DFT results

We ran hybrid DFT (HSE06) on Ba2Cd4InSi3 (P-4m2) and found that its lowest ω_opt(Γ) (< 0 if imaginary) is 14.88 1/cm. We ran DFT-PBEsol on ZnSrO2 (P4/mmm) and found that its lowest ω_opt(Γ) (< 0 if imaginary) is -244.2 1/cm.